DFT results

Task: estimate the r2SCAN+rVV10 result for KMnHO (Pca21).
Answer: unit cell volume (16 atoms) 253.3 Å³ and volume per atom 15.83 Å³

Q: What does GGA-PBE give for corderoite (Hg3S2Cl2)?
A: The unit cell volume (Z = 4) is 779.2 Å³.

Q: What does r2SCAN+rVV10 give for BaMgSn (P4/nmm)?
A: The unit cell volume is 196.3 Å³ and the number of atoms in the cell is 6.

Task: estimate the GGA-PBEsol result for HfAgCu (P4/mmm).
Answer: unit cell volume 97.81 Å³ and number of formula units Z 2

Q: What does r²SCAN give for Y2NBr2 (P-3m1)?
A: The unit cell volume (5 atoms) is 115.5 Å³.

Task: estimate the r2SCAN+rVV10 result for LiAgBr2 (P4/mmm).
Answer: unit cell volume (Z = 1) 90.36 Å³

Task: estimate the PET-OMAD-S (machine-learned potential) result for LaAu4Ag2 (I4/mmm).
Answer: unit cell volume (14 atoms) 274.4 Å³

Q: What does r2SCAN+rVV10 give for LiIn2AsTe2 (I-4m2)?
A: The unit cell volume is 370.7 Å³, the number of atoms in the cell is 12 and the volume per atom is 30.89 Å³.

Task: estimate the SevenNet-0 (machine-learned potential) result for Fe5Co4Pd (P4/mmm) (remark: doubtful: it relaxed to a cell whose proportions differ from the given one's by over 8%).
Answer: unit cell volume 119.2 Å³ and number of atoms in the cell 10

Q: What does PBE+U give for Ca2CoAl3O8 (P21)?
A: The unit cell volume is 375.8 Å³ and the number of formula units Z is 2.

Task: estimate the r²SCAN result for PaRuB2 (Pnma).
Answer: unit cell volume (16 atoms) 202.2 Å³

Q: What does HSEsol give for TiRh4Al3 (P4/mmm)?
A: The unit cell volume is 105.7 Å³, the number of formula units Z is 1 and the volume per atom is 13.22 Å³.

Task: estimate the r²SCAN result for La2Ru5B4 (Fmmm).
Answer: unit cell volume 632.3 Å³ and number of formula units Z 4

Q: What does rSCAN give for Mg2BeBN3 (P63/mmc)?
A: The unit cell volume (Z = 2) is 149.5 Å³.

Task: estimate the SevenNet-l3i5 (machine-learned potential) result for CaZnO2 (R-3m).
Answer: unit cell volume (hexagonal axes, 12 atoms) 199.1 Å³

Task: estimate the SevenNet-l3i5 (machine-learned potential) result for Zn2GaAl3O8 (Cm).
Answer: unit cell volume 288.9 Å³, number of atoms in the cell 28 and volume per atom 10.32 Å³

Task: estimate the PET-OMat-S (machine-learned potential) result for HgMg2S2Te (P3m1).
Answer: unit cell volume 164.7 Å³ and number of atoms in the cell 6

Task: estimate the PET-OMat-S (machine-learned potential) result for GeSi7C2 (Cm).
Answer: unit cell volume 330.9 Å³, number of formula units Z 2 and volume per atom 16.55 Å³

Q: What does GGA-PBEsol give for Fe3Co4NiGa2 (R-3m)?
A: The unit cell volume (hexagonal axes, 30 atoms) is 336.0 Å³.

Task: estimate the RPBE result for Cd2ZnTe3 (I-4m2).
Answer: unit cell volume 421.4 Å³ and number of atoms in the cell 12

Q: What does PET-MAD-S 1.6 (machine-learned potential) give for GeSiC2 (P3m1)?
A: The unit cell volume is 133.7 Å³, the number of formula units Z is 3 and the volume per atom is 11.14 Å³.

Task: estimate the PET-OMat-S (machine-learned potential) result for RuCo3Ni2 (Pmmm).
Answer: unit cell volume 68.33 Å³ and number of atoms in the cell 6

Task: estimate the r²SCAN result for MnPd4H (Amm2).
Answer: unit cell volume 308.9 Å³ and number of formula units Z 4

Q: What does PET-OMAD-S (machine-learned potential) give for Tl2SiF6 (Fm-3m)?
A: The unit cell volume is 597.8 Å³ and the number of formula units Z is 4.